First-principles data

Compound	Symmetry	Method	Magnetic moment per atom [μB/atom]
MnV2Te4	C2/m	DFT-r2SCAN	1.29